Crystal & Space group & Case & Theory & Remark & Result \\
\hline
CoBaGe & P4/nmm & - & r²SCAN+rVV10 & - & vertical distance between the top and bottom atoms of a layer 5.43 Å; centre-to-centre layer separation in the crystal 9.85 Å; nearest atom-pair distance across the interlayer gap 5.10 Å \\
Hg$_3$BeTeS$_3$ & R3m & - & PET-MAD-S 1.6 (machine-learned potential) & without LO-TO splitting & highest optical phonon frequency at Γ 535 cm-1 \\
TiV2PdN & P4/mmm & - & DFT-r2SCAN & - & formation energy per atom -0.90 eV per atom \\
Ta$_4$Ca$_3$NaN$_8$ & R$\bar{3}$m & - & PET-MAD-S 1.6 (machine-learned potential) & - & bulk elastic modulus 197 GPa \\
Nb2In & I4/mmm & Ta substituting for Nb, 1 in 18 & DFT-HSE06 & - & DOS within ~0.4 eV of E$_F$ 0.573 states/eV per atom \\
film of Sr$_2$In$_2$O$_5$(100) on tetragonal GeO$_2$(110) & - & - & r²SCAN+rVV10 with HSE06 band edges & - & valence band offset (Sr$_2$In$_2$O$_5$ relative to GeO$_2$) 3.13 eV; conduction band offset (Sr$_2$In$_2$O$_5$ relative to GeO$_2$) 1.68 eV \\
AlZr$_5$Sb$_2$ & I4/mcm & - & DFT-r2SCAN & - & modulus of the antimony nuclear quadrupole coupling e²Qq/h 157 MHz; maximum antimony nuclear quadrupole resonance (NQR) frequency 42.0 MHz \\
Ni2IrZn & Pmm2 & 193Ir Mössbauer spectrum & DFT-r2SCAN & - & Ir Mössbauer isomer shift with respect to iridium metal 0.78 mm/s \\
AgCl$_2$ (silver dichloride) & P$\bar{1}$ & - & r²SCAN+rVV10 & - & bulk elastic modulus 20 GPa \\
MnAgTe$_2$ & P2$_1$/m & - & r²SCAN+rVV10 & - & Mn atomic magnetic moment μ(Mn) 4.14 μ_B \\
SrNb2O3(PO4)2 & R-3m & holes & HSE06 with spin–orbit coupling & - & thermopower S with 1e+18 carriers/cm³ at 900 K 820 uV/K; thermopower S with 1e+19 carriers/cm³ at 900 K 622 uV/K; thermopower S with 1e+20 carriers/cm³ at 900 K 424 uV/K; thermopower S with 1e+21 carriers/cm³ at 900 K 224 uV/K \\
film of Ba$_2$ZrS$_4$(001) on PbSe(100) & - & - & r²SCAN+rVV10 with HSE06 band edges & - & valence band offset (Ba$_2$ZrS$_4$ relative to PbSe) -0.97 eV \\
C$_{12}$H$_{10}$Cl$_2$HgN$_4$ & P$\bar{1}$ & - & r²SCAN+rVV10 & - & bulk elastic modulus 14 GPa \\
Ru$_6$Nb$_5$Mg & Immm & - & DFT-r2SCAN & - & Nb 4d partial density of states at the Fermi level per eV per Nb atom 0.74; Ru 4d partial density of states at the Fermi level per eV per Ru atom 0.62 \\
C15H13NO7S & P-1 & - & r²SCAN+rVV10 & - & electron density-of-states effective mass 9.1 m_0; CB effective density of states at 300 K 6.9e+20 per cm³; energy separation to the next conduction band 0.05 eV; hole eff. mass 6.4 m_0; hole DOS effective mass 5.3 m_0; N$_V$ (300 K) 3.1e+20 per cm³ \\
stoiberite (V$_2$Cu$_5$O$_{10}$) & - & - & DFT-r2SCAN & - & conduction-band effective mass 8.70 m_0 \\